orthorhombic SrSO4 (Cmcm, No. 63); DFT-PBE; unit cell volume (Z = 4): 362.9 Å³
Au3In2 (P-3m1); MACE-MPA-0 (machine-learned potential); unit-cell volume (Z = 1): 110.5 Å³